- orthorhombic dicalcium silicide, p-type carriers: r²SCAN with spin–orbit coupling (remark: The undoped crystal's own electrons and holes change the coefficient by 10 μV/K or more up to 10¹⁸ per cm³ at 600 K and up to 10¹⁹ at 900 K, and the second set's often at heavier doping and lower temperature too. Those values, of which some even have their sign reversed, hang on the gap, and on giving electrons and holes the same relaxation time. r2SCAN usually makes a gap too narrow. HSE06 gives these bands a gap of 0.71 eV) maximum power factor divided by relaxation time at 300 K 5.3 ×10¹⁰ W/(m K² s), maximum power factor divided by relaxation time at 600 K 12 ×10¹⁰ W/(m K² s), maximum power factor divided by relaxation time at 900 K 18 ×10¹⁰ W/(m K² s)
- In2S3 [I41/amd], holes: r²SCAN with spin–orbit coupling maximum power factor divided by relaxation time at 300 K 10 ×10¹⁰ W/(m K² s), maximum power factor divided by relaxation time at 600 K 12 ×10¹⁰ W/(m K² s), maximum power factor divided by relaxation time at 900 K 14 ×10¹⁰ W/(m K² s)
- Dy2O2(CN2) [No. 164], p-type carriers: HSE06 maximum power factor divided by relaxation time at 300 K 19 ×10¹⁰ W/(m K² s), maximum power factor divided by relaxation time at 600 K 38 ×10¹⁰ W/(m K² s), maximum power factor divided by relaxation time at 900 K 53 ×10¹⁰ W/(m K² s)
- Cu3VSeS3 [No. 160], free carriers (electrons): HSE06 with spin–orbit coupling maximum power factor divided by relaxation time at 300 K 18 ×10¹⁰ W/(m K² s), maximum power factor divided by relaxation time at 600 K 33 ×10¹⁰ W/(m K² s), maximum power factor divided by relaxation time at 900 K 38 ×10¹⁰ W/(m K² s)